r²SCAN+U predicts that Fe2W2MoO12 (space group P21/c) has a ΔV/V0 on Li insertion of 2.2 %, an average Li insertion potential vs. Li metal of 2.98 V, an energy above competing phases after full Li insertion of 50 meV atom⁻¹, a lithium atoms accommodated per host formula unit of 1 and an average binding energy Eb of Li inserted into the lattice voids of 2.98 eV.